First-principles data

Q: What does r²SCAN give for W9Si5 [No. 140]?
A: The total spin moment is 0.00 μB/formula unit.

Q: What does r²SCAN give for Na3Hg2PdO6 [No. 12]?
A: The magnetic moment per formula unit is 0.00 μB.